defect stannite ZnGa$_2$Se$_4$ (#121), (102) facet | r2SCAN+rVV10 | surface energy 0.63 J/m²
GeSb$_4$Se$_4$ (#164), (10$\bar{1}$2) facet | r2SCAN+rVV10 | surface energy 0.48 J/m²
Hf-Co-Au compound Hf$_3$Co$_2$Au$_3$ (#189), (11$\bar{2}$0) facet | r2SCAN | surface energy 1.90 J/m²
C$_{12}$H$_{16}$AgBF$_4$N$_4$O$_2$ (#81), (001) facet, 2 H termination above 2 H, 2 C, 2 H (out of H$_2$N$_2$), C$_2$O, 2 H, 2 C, 2 N (out of H$_2$N$_2$), 2 F and AgB | r2SCAN+rVV10 | surface energy 0.31 J/m²
silver mercury tin selenide (Ag$_4$Hg$_3$Sn$_2$Se$_9$) (#1), (10$\bar{1}$) facet | r2SCAN+rVV10 | surface energy 0.34 J/m²
low-cristobalite GaPO$_4$, (011) facet | r2SCAN | surface energy 0.92 J/m²
magnesium zinc titanium sulfide (Mg$_{24}$Zn$_7$TiS$_{32}$) (#221), (100) facet | PBEsol | surface energy 0.45 J/m²
magnesium zinc sulfide (Mg$_2$ZnS$_3$) (#9), (010) facet, MgZnS$_2$ termination above Mg$_2$S$_2$ | r2SCAN | surface energy 0.61 J/m²
zirconium copper arsenide (Zr$_2$CuAs) (#11), (011) facet | r2SCAN | surface energy 1.75 J/m²
neptunium palladium silicide (NpPd$_2$Si$_2$) (#139), (100) facet, 4.0-Å-thick slab | HISS (remark: not the ground state; doubtful: it includes the strain energy of another functional's geometry) | surface energy 1.53 J/m²
CrZrSbO$_6$ (#102), (110) facet | r2SCAN+U | surface energy 1.28 J/m²
sodium tantalum niobium nitride (NaTaNb$_2$N$_4$) (#51), (001) facet | r2SCAN | surface energy 1.70 J/m²
ordered In$_{0.5}$Ga$_{0.5}$S$_{0.25}$Te$_{0.75}$ (#160), (11$\bar{2}$0) facet, 10.4-Å-thick slab | HISS (remark: doubtful: it includes the strain energy of another functional's geometry) | surface energy 0.07 J/m²
Al$_3$BO$_6$ (#2), (1$\bar{1}$0) facet | r2SCAN | surface energy 0.73 J/m²
yttrium copper iodide (YCuI$_4$) (#125), (213) facet | r2SCAN+D4 | surface energy 0.12 J/m²
Fe-Co-Pd compound Fe$_8$Co$_7$Pd (#221), (210) facet | r2SCAN | surface energy 2.65 J/m²